Computed values

silver gallium selenide (AgGaSe2) (space group P4_2/m), on the lattice of AgAlSe2
functional: r2SCAN0
calculated bandgap energy: 4.24 eV
experiment: unstrained AgGaSe2 (I-42d): band gap = 1.8 eV

BaHgAsH (space group P4/nmm), -1.5% biaxial strain in the (001) plane
functional: PET-MAD-S 1.6 (machine-learned potential)
lowest optical-branch frequency at the BZ center (negative for an imaginary mode): 36.53 cm⁻¹

Cd3SiO5 (space group P4/nmm), interstitial H
functional: r2SCAN with HSE06 band edges
(+1/0) defect level above the top of the valence band: 2.50 eV
(+1/0) defect level below the bottom of the conduction band: 0.02 eV

MgCd3Sb2As6 (space group P1)
functional: r2SCAN+rVV10
calculated bandgap energy: 0.77 eV

Cs1 Pb1 Rb1 Zn1 (space group Pnma)
functional: HSE06
formation enthalpy: -0.15 eV/atom

In0.125Al0.5Ga0.375N/Al0.125Ga0.875N interface (substrate: GaN(0001))
functional: HSE06 + SOC
electron barrier from In0.125Al0.5Ga0.375N into Al0.125Ga0.875N: -0.031 eV
calculated band gap E_g of In0.125Al0.5Ga0.375N: 3.509 eV
calculated band gap E_g of Al0.125Ga0.875N: 3.466 eV

magnesium boron nitride (Mg3BN3) (space group P4/mmm)
functional: PBEsol
lowest optical-branch frequency at the BZ center (negative for an imaginary mode): 144.8 cm⁻¹

Pb2(CO3)(S2O3) (space group Pnma)
functional: r2SCAN shifted to the HSE06 gap + SOC
long-wavelength index of refraction: 2.11
electronic dielectric constant: 4.47
real part of the complex refractive index at 589 nm: 2.20
optical anisotropy Δn in the long-wavelength limit: 0.143
optical birefringence at 589 nm: 0.179
Abbe coefficient: 18

C16H12I2N4 (space group P21/c)
functional: r2SCAN+rVV10
distance to the convex hull: 347 meV per atom
E_coh: 4.99 eV/atom
ρ_calc: 2.16 g/cm3
E_form (SOC): 0.112 eV/atom

Na3InPu3Se8 (space group R-3m)
functional: r2SCAN+rVV10
cell volume per atom: 27.1 Å3/atom

Pt2Mo-type MoNi2 (space group Immm), -3% biaxial strain in the (001) plane
functional: PBEsol
lowest optical-branch frequency at the BZ center (negative for an imaginary mode): 178.0 cm⁻¹

Cr2PdTe6 (space group P-31m), -0.5% uniaxial strain along [11-20]
functional: r2SCAN+rVV10
magnetic moment: 0.60 Bohr magnetons per atom

C3 Si2 Ta1 (space group P6_3mc)
functional: r²SCAN
bulk resistivity at room temperature: 126.2 μΩ-cm

Al4Ge (space group I4/m)
functional: MACE-MPA-0 (machine-learned potential)
stiffness matrix element C44: 26.70 GPa
Poisson's ratio (Hill): 0.367
longitudinal acoustic velocity (polycrystalline average): 5.335 km s⁻¹
polycrystalline shear wave velocity: 2.445 km s⁻¹
θ_D^el: 320.4 K

Cs2PbCrCl6 (space group I4/m), Bi substituting for Pb, 1 in 4
functional: r²SCAN
remark: doubtful: it includes the strain energy of another functional's geometry
substitutional energy: 1.44 eV

Nb (110) [Im-3m]/Ag3AsS3 (11-20) [R3c] interface
functional: r2SCAN+rVV10
minimum atom–atom distance between film and substrate: 2.39 Å
interface dipole: -0.54 eV